First-principles data

Task: estimate the HSE06 result for interstitial He diffusion in corundum alumina (neutral charge state) (remark: this method missed its lab check).
Answer: migration energy E$_m$ for 3D transport 2.31 eV

Q: What does r²SCAN give for interstitial K diffusion in zinc-blende boron arsenide (1+ charge state) (remark: this method missed its lab check)?
A: The migration energy E$_m$ for 3D transport is 1.27 eV.